When ScInCl6 (space group R3, No. 146) is calculated with r2SCAN+rVV10, the total spin moment is 0.00 μB/formula unit. When CoRh2S4 (space group C2/m) is calculated with r2SCAN+rVV10, the total spin moment is 0.00 μB/formula unit. We ran r2SCAN on Co12Pt17 (space group I-43m, No. 217) and found that its total spin moment is 31.90 μB/formula unit. When SrSn2Se5 (space group Pccn, No. 56) is calculated with r2SCAN, the total spin moment is 0.00 μB/formula unit.